Simulation summary

Formula & Symmetry & Theory & Result \\
\hline
Fe4CoPd & Pm & PET-OMat-S (machine-learned potential) & cell volume V (6 atoms) 74.15 Å³; volume per atom 12.36 Å³ \\
TiSi2C3 & P3m1 & MS0 & cell volume V (Z = 1) 67.78 Å³ \\
Y$_{3}$Sc$_{2}$GaN$_{6}$ & P2/m, #10 & GGA-PBEsol & cell volume V 152.7 Å³; number of atoms in the cell 12 \\
Ga$_{2}$AlNAs$_{2}$ & I$\bar{4}$m2, #119 & GGA-PBE & cell volume V 231.2 Å³; number of formula units Z 2; volume per atom 19.27 Å³ \\
Rh3SeI7 & P3m1 & r2SCAN+rVV10 & cell volume V (Z = 1) 325.9 Å³ \\
AgAuNiSn & P3m1 & r2SCAN-L & cell volume V 72.41 Å³; number of atoms in the cell 4 \\
V$_{2}$MoO$_{8}$ & Cmm2, #35 & CHGNet 0.3.0 (machine-learned potential) & cell volume V (Z = 2) 300.4 Å³ \\
potassium dichloroiodate & Pnnm, #58 & r2SCAN+rVV10 & cell volume V 277.7 Å³; number of formula units Z 2 \\
Rb6BiAs & P4/mmm & GGA-PBE & cell volume V 351.6 Å³; number of atoms in the cell 8 \\
Cd3ZnTe4 & I-42m & HSE06+D3 & cell volume V 509.6 Å³; number of formula units Z 2; volume per atom 31.85 Å³ \\
HfZrTiN$_{3}$ & P3m1, #156 & SevenNet-0 (machine-learned potential) & cell volume V 67.27 Å³; number of formula units Z 1 \\
PuIn2 & Fd-3m & PET-OMat-S (machine-learned potential) & cell volume V 623.7 Å³; number of atoms in the cell 24; volume per atom 25.99 Å³ \\